Simulation summary

[PET-OMat-S (machine-learned potential)] HfTa3Si4 (Pmm2): cell volume V = 132.4 Å³, number of formula units Z = 1
[MACE-MPA-0 (machine-learned potential)] Sc3S2N (Immm): volume of the unit cell = 186.6 Å³, number of atoms in the cell = 12
[r²SCAN] AlGaPSb (P3m1): volume of the unit cell = 97.80 Å³, number of atoms in the cell = 4
[LDA] SnTiBa2O6 (Fm-3m): cell volume V = 516.7 Å³, number of formula units Z = 4
[PBEsol] Ga3RhCa3Ge2 (P-62m): volume of the conventional unit cell = 175.8 Å³, number of formula units Z = 1, volume per atom = 19.54 Å³
[PBE] PdCo (R-3m): cell volume (hexagonal axes, Z = 3) = 80.12 Å³, volume per atom = 13.35 Å³
[r²SCAN+U] PaNi2O6 (C2/m): cell volume V (18 atoms) = 205.0 Å³
[PBEsol] Au3PdHf2 (P4mm): unit-cell volume (Z = 1) = 105.4 Å³
[GFN1-xTB (tight binding)] GaAs (R-3m): unit-cell volume (hexagonal axes) = 305.4 Å³, number of atoms in the cell = 12
[PBE+D3(BJ)] Zn5MgO6 (P3m1): unit cell volume (Z = 1) = 146.5 Å³
[HSE06] RbAcO2 (R-3m): cell volume V (hexagonal axes) = 256.2 Å³, number of formula units Z = 3, volume per atom = 21.35 Å³
[r²SCAN] Pr8V4O31As4Se (P1): unit cell volume (48 atoms) = 719.5 Å³, volume per atom = 14.99 Å³